When InGaAlAs₃ [No. 8] is calculated with PET-OMAD-S+D3(BJ) (machine-learned potential), the cell volume V is 284.8 Å³, the number of formula units Z is 2 and the volume per atom is 23.73 Å³.

When NaSnI3 [Cmc21] is calculated with LDA, the cell volume V is 721.5 Å³ and the number of atoms in the cell is 20.

We ran rev-vdW-DF2 on TiV₂S₆ [No. 162] and found that its cell volume V is 156.0 Å³ and its number of formula units Z is 1.

We ran PET-OMAD-S (machine-learned potential) on Ge3Si3N8 [P31c] and found that its cell volume V (28 atoms) is 318.9 Å³.

We ran MS-B86bl on NbHfTaC₃ [No. 44] and found that its cell volume V is 138.1 Å³ and its number of atoms in the cell is 12.

When CdNi3O4 [Pm-3m] is calculated with CHGNet 0.3.0 (machine-learned potential), the cell volume V (Z = 1) is 85.33 Å³.

We ran r2SCAN on Sr₂Mg₂Cd₁₅ [No. 166] and found that its cell volume V (hexagonal axes, 57 atoms) is 1337 Å³ and its volume per atom is 23.46 Å³.

When K₃ScNp₂O₉ [No. 164] is calculated with r2SCAN, the cell volume V (Z = 1) is 217.8 Å³.